* S1 Ta1 [#194]: r2SCAN unit cell volume (Z = 2) 61.33 Å³, volume per atom 15.33 Å³
* Ca1 Pt1 Si1 [#62]: PBEsol unit cell volume (Z = 4) 219.0 Å³
* demicheleite-(I) (BiSI): PBEsol unit cell volume 359.2 Å³, number of atoms in the cell 12, volume per atom 29.93 Å³
* In1 Na1 Te2 [#122]: PET-OMat-S (machine-learned potential) volume of the unit cell (16 atoms) 637.3 Å³, volume per atom 39.83 Å³
* Ba1 Cu1 La1 S3 [#62]: HSE06 volume of the conventional unit cell (24 atoms) 569.5 Å³, volume per atom 23.73 Å³
* Mo1 S2 Se2 W1 [#8]: PET-OMAD-S+D3(BJ) (machine-learned potential) cell volume V 211.2 Å³, number of formula units Z 2
* Hg1 Pb2 Se3 Sn1 Te1 [#6]: PET-MAD-S 1.6 (machine-learned potential) unit cell volume (8 atoms) 234.2 Å³
* As2 Mo1 [#12]: MACE-MPA-0 (machine-learned potential) volume of the conventional unit cell 205.6 Å³, number of formula units Z 4
* Sb2 Ti1 [#129]: TPSS conventional cell volume 134.4 Å³, number of atoms in the cell 6, volume per atom 22.40 Å³
* Al5 As4 In2 P3 [#160]: r2SCAN unit cell volume (hexagonal axes, 42 atoms) 979.8 Å³
* Co1 Ni5 Pd1 [#160]: PET-OMat-S (machine-learned potential) cell volume V (hexagonal axes, 21 atoms) 242.7 Å³
* YSbV2O8 [P2]: PBEsol unit cell volume (Z = 1) 174.5 Å³, volume per atom 14.54 Å³
* Hf3 Pd1 Pt1 Zr3 [#146]: PET-OMat-S (machine-learned potential) cell volume (hexagonal axes, Z = 3) 484.0 Å³
* Ag1 Cu1 Zr4 [#12]: MACE-MPA-0 (machine-learned potential) volume of the conventional unit cell 246.0 Å³, number of atoms in the cell 12, volume per atom 20.50 Å³
* CaSnF6 [Fm-3m]: r2SCAN-L cell volume V (Z = 4) 599.9 Å³
* Zr3VRu4 [Im-3m]: r2SCAN unit cell volume 263.3 Å³, number of formula units Z 2